At the r2SCAN+rVV10 level, NaSnBrCl$_2$ (P2$_1$/m, No. 11) shows an energy above the ground-state hull of 91 meV/atom, a cohesive energy per atom of 3.13 eV/atom, a crystal density of 3.50 g/cm3 and a ΔE$_f$ with SOC of -1.384 eV/atom.